Calculated properties

K2Ge2O5 [Cc]
functional: HSE
volume of the unit cell: 1857 Å³
number of atoms in the cell: 108

CaCdAgIn [F-43m]
functional: r2SCAN+SOC
unit cell volume: 359.9 Å³
number of formula units Z: 4
volume per atom: 22.49 Å³

Ga2NiMn [Fm-3m]
functional: MACE-MPA-0 (machine-learned potential)
volume of the unit cell: 214.2 Å³
number of formula units Z: 4

Pb2Si3Ge5 [I-4m2]
functional: GGA-PBEsol
unit cell volume: 497.2 Å³
number of formula units Z: 2
volume per atom: 24.86 Å³

HgRbCs2F5 [Ima2]
functional: r²SCAN
unit cell volume (Z = 4): 839.5 Å³
volume per atom: 23.32 Å³

SnHfSO [P3m1]
functional: DFT-LDA
unit cell volume: 69.94 Å³
number of formula units Z: 1

Na2Zn3Se4O12 [C2/c]
functional: rev-vdW-DF2
unit cell volume (Z = 4): 1202 Å³
volume per atom: 14.31 Å³

MoWNbSi6 [Fmm2]
functional: GGA-PBEsol
cell volume (Z = 4): 492.8 Å³

AlNi5As [P4/mmm]
functional: LAK
volume of the conventional unit cell: 86.68 Å³
number of atoms in the cell: 7
volume per atom: 12.38 Å³

GeSc2Se2Te2 [Imm2]
functional: GGA-PBEsol
cell volume V: 354.1 Å³
number of atoms in the cell: 14
volume per atom: 25.29 Å³

Zn5Ni5CaSr [Cmm2]
functional: TPSS
cell volume: 364.9 Å³
number of atoms in the cell: 24

Al2InNP2 [P3m1]
functional: PET-OMat-S (machine-learned potential)
volume of the unit cell: 114.5 Å³
number of formula units Z: 1

L12 Pt3Mn
functional: MACE-MPA-0 (machine-learned potential)
conventional cell volume (4 atoms): 60.66 Å³

ThSnTe3 [P21/m]
functional: MACE-MPA-0 (machine-learned potential)
volume of the conventional unit cell: 345.4 Å³
number of formula units Z: 2
volume per atom: 34.54 Å³

C12H10O4 [P-1]
functional: r2SCAN+rVV10
unit cell volume: 469.6 Å³
number of atoms in the cell: 52
volume per atom: 9.030 Å³

Ta5C2Ge2Sn [R3m]
functional: HSE
cell volume (hexagonal axes, Z = 3): 534.8 Å³

GaLuO3 [P63/mmc]
functional: SevenNet-l3i5 (machine-learned potential)
unit cell volume: 121.3 Å³
number of atoms in the cell: 10

TlAl3P2S2 [Amm2]
functional: rev-vdW-DF2
unit cell volume (Z = 2): 364.8 Å³
volume per atom: 22.80 Å³

tetragonal BaTiO3 [P4mm]
functional: r2SCAN+rVV10
cell volume V (Z = 1): 63.90 Å³

Al2RuFeO6 [R3]
functional: MACE-MPA-0 (machine-learned potential)
volume of the unit cell (hexagonal axes, 30 atoms): 294.5 Å³

TiZrGe [P4/nmm]
functional: HISS
unit-cell volume (Z = 2): 107.5 Å³
volume per atom: 17.91 Å³

Al3Cu2 [P-3m1]
functional: DFT-LDA
unit cell volume: 70.99 Å³
number of atoms in the cell: 5
volume per atom: 14.20 Å³

BiGeTe3 [P-31m]
functional: r2SCAN+rVV10
cell volume V: 340.4 Å³
number of formula units Z: 2

AuSbO2 [R-3m]
functional: MACE-MPA-0 (machine-learned potential)
cell volume V (hexagonal axes): 212.2 Å³
number of formula units Z: 3

ordered HfTe0.75Se0.25 [C2]
functional: r²SCAN
cell volume (16 atoms): 360.2 Å³

LiAlTiSe4 [I-4]
functional: GGA-PBEsol
unit cell volume (14 atoms): 352.2 Å³

antifluorite Na2Se
functional: r2SCAN+rVV10
conventional cell volume: 307.7 Å³
number of atoms in the cell: 12
volume per atom: 25.64 Å³

CuCa2N2 [I4/mmm]
functional: r2SCAN+rVV10
cell volume (10 atoms): 152.3 Å³
volume per atom: 15.23 Å³

Cd4MgS5 [R3m]
functional: r2SCAN+rVV10
unit cell volume (hexagonal axes): 735.6 Å³
number of formula units Z: 3

Au2AgAl [P4/mmm]
functional: PET-OMat-S (machine-learned potential)
volume of the unit cell (4 atoms): 68.40 Å³

Li2GeWO6 [P4/m]
functional: GGA-PBEsol
volume of the unit cell: 100.9 Å³
number of atoms in the cell: 10
volume per atom: 10.09 Å³

MgGeN2 [P3m1]
functional: PET-MAD-S 1.6+D3(BJ) (machine-learned potential)
conventional cell volume (4 atoms): 47.22 Å³
volume per atom: 11.80 Å³